Computed values

raspite (lead tungstate) (P2$_{1}$/c), temp. 300 K by r2SCAN → frequency below which heat is carried (50%) 37 cm-1, frequency below which heat is carried (90%) 344 cm-1
orthorhombic sodium pentafluoroantimonate(III) (P2$_{1}$2$_{1}$2$_{1}$) by r2SCAN → electron effective mass 1.80 electron masses
V3O6(AsO4) (P-4m2) by r2SCAN+rVV10 → electron effective mass 6.30 electron masses
monoclinic SnIrY$_{2}$ (P2$_{1}$/m) by r2SCAN → interband ε2 (3 eV) 12, interband ε2 (5 eV) 8.7